Simulation summary

revPBE+D3 run on YCl3 [#12] finished: ΔHf = -2.44 eV/atom [observed: formation enthalpy -984 kJ/mol, or -2.55 eV/atom (298 K)]
r2SCAN+SOC run on half-Heusler ErNiSb, hole-type charge carriers (remark: The undoped crystal's own electrons and holes change the coefficient by 10 μV/K or more up to 10¹⁹ per cm³ at 600 K and up to 10²⁰ at 900 K, and the second set's often at heavier doping and lower temperature too. Those values hang on the gap, and on giving electrons and holes the same relaxation time. In the DFT code and without spin-orbit coupling, HSE06 gives these bands a gap of 0.42 eV) finished: Seebeck coefficient α for a doping density of 1e+18/cm³ at 600 K = 118 uV/K, Seebeck coefficient α for a doping density of 1e+19/cm³ at 600 K = 312 uV/K, Seebeck coefficient α for a doping density of 1e+20/cm³ at 600 K = 192 uV/K, Seebeck coefficient α for a doping density of 1e+21/cm³ at 600 K = 62 uV/K
HSE06+SOC run on CaSn4Te5 [#139], electrons in the conduction band finished: maximum PF/τ at 300 K with a Seebeck coefficient of at least 100 μV/K in magnitude = 5.7 ×10¹⁰ W/(m K² s), maximum PF/τ at 600 K with a Seebeck coefficient of at least 100 μV/K in magnitude = 45 ×10¹⁰ W/(m K² s)
r2SCAN meta-GGA run on Tl2UPuO6 [#225] finished: energy above hull (E_hull) = 64 meV/atom, atomisation energy per atom = 5.59 eV/atom, theoretical density = 10.08 g/cm3, ΔEf with SOC = -2.606 eV/atom
r2SCAN meta-GGA run on InSb(P2O7)2 [#33] finished: 44 component of the elastic stiffness tensor in Voigt notation = 44.8 GPa, 55 component of the elastic stiffness tensor in Voigt notation = 45.9 GPa, 66 component of the elastic stiffness tensor in Voigt notation = 40.4 GPa
DFT-LDA run on U2N2Te [I4/mmm] finished: electronic density of states near the Fermi level (within about 0.4 eV) = 1.832 states/eV per atom, degree of spin polarisation around EF = 81.10 %, maximum local spin moment = 1.455 μ_B
r2SCAN meta-GGA run on trirutile-type NiSb2O6 finished: B0 = 203 GPa
r2SCAN+rVV10 shifted to the HSE06 gap run on Cs2Cd2AsP [#99] finished: n∞ = 2.87, optical permittivity ε_opt = 8.21, index of refraction n for 589 nm light = 3.30, long-wavelength birefringence = 0.229, Δn at 589 nm = 0.281, direct absorption edge (α = 1 μm⁻¹) = 1.56 eV
SevenNet-0 (machine-learned potential) run on Cd2HgO3 [#166] finished: lowest q = 0 optical phonon frequency ν_opt (minus sign if imaginary) = 59.31 cm^-1
r2SCAN meta-GGA run on Ni2Cu [#164] finished: elastic shear modulus = 85 GPa
r2SCAN meta-GGA run on Sc4Mg3In2 [#164] finished: reflectance at 450 nm = 46 %, reflectance at 550 nm = 53 %, reflectance at 633 nm = 59 %, reflectance at 650 nm = 59 %
r2SCAN meta-GGA run on Y10In3Bi3 [#189] finished: resistivity × MFP, worst axis = 84.7 ×10⁻¹⁶ Ω m², current spin polarization = 28 %
r2SCAN+rVV10 run on Fm-3m NaF(100)/Fd-3m ZnAl2S4(100) interface finished: ideal work of separation = 0.337 J/m², shortest film–substrate distance = 1.83 angstrom, interfacial dipole = -2.21 eV
HSE06+SOC run on BaAu2Se2 [#141], hole-type charge carriers finished: Seebeck coefficient α for a doping density of 1e+18/cm³ at 600 K = 646 uV/K, Seebeck coefficient α for a doping density of 1e+19/cm³ at 600 K = 448 uV/K, Seebeck coefficient α for a doping density of 1e+20/cm³ at 600 K = 254 uV/K, Seebeck coefficient α for a doping density of 1e+21/cm³ at 600 K = 86 uV/K
rVV10 run on LaPtI [#164], +0.75% (0001) biaxial strain finished: lowest q = 0 optical phonon frequency ν_opt (minus sign if imaginary) = 43.91 cm^-1
r2SCAN meta-GGA run on CdHgZn3S5 [Imm2] finished: lowest q = 0 optical phonon frequency ν_opt (minus sign if imaginary) = 27.04 cm^-1, average lattice thermal conductivity at 300 K = 2.963 W/mK, isotopically pure lattice thermal conductivity κ_pure at 300 K, averaged over x, y and z = 3.062 W/mK
MACE-MPA-0+D3(BJ) (machine-learned potential) run on ZrRhBi [F-43m], -2% biaxial strain in the (001) plane finished: energy relative to the unstrained structure = 12.55 meV/atom, mean in-plane normal stress in the tension-positive convention = -4.738 GPa
r2SCAN meta-GGA run on SrAgW2O8 [#2] finished: silver 4d occupation number per atom = 9.4, Ag 4d-band center vs. VBM (occupied states) = -3.20 eV, tungsten 5d occupation number per atom = 3.1, W 5d-band center vs. VBM (occupied states) = -4.79 eV, oxygen 2p occupation number per atom = 4.9, O 2p-band center vs. VBM (occupied states) = -3.19 eV
r2SCAN+rVV10 with HSE06 band edges run on Ag2InGaSe4 [#82], Se vacancy, growth conditions giving the lowest defect formation energy (remark: further charges may be stable) finished: defect formation energy ΔHD,q (q = +2, EF = EV) = 1.11 eV, defect formation energy ΔHD,q (q = 0, EF = EV) = 1.63 eV, defect formation energy ΔHD,q (q = -1, EF = EV) = 2.75 eV, defect formation energy ΔHD,q (q = -2, EF = EV) = 4.24 eV
M06-SX run on NiMn2Te4 [#141] (remark: doubtful) finished: maximum local spin moment = 4.054 μ_B
r2SCAN meta-GGA run on (10-12)-oriented Zr2N2Se surface [#194], top layer Zr, then N finished: outward displacement of the outermost Zr atoms relative to the slab centre = -0.24 angstrom
r2SCAN meta-GGA run on β-BeO finished: 11 component of the elastic stiffness tensor in Voigt notation = 351 GPa, 12 component of the elastic stiffness tensor in Voigt notation = 139 GPa, 13 component of the elastic stiffness tensor in Voigt notation = 115 GPa, 33 component of the elastic stiffness tensor in Voigt notation = 488 GPa, 44 component of the elastic stiffness tensor in Voigt notation = 140 GPa, 66 component of the elastic stiffness tensor in Voigt notation = 154 GPa
HSE06 hybrid DFT run on Sr3Sm2UN6 [#12] (remark: 4f levels left out) finished: calculated VBM–CBM gap = 2.15 eV
r2SCAN meta-GGA run on Zn14GaAl [P4/mmm] finished: volume-normalised absorption cross-section of a small spherical particle in water over 400–700 nm = 7.3 μm²/μm³, volume-normalised absorption cross-section of a small spherical particle in water over 700–1350 nm = 0.27 μm²/μm³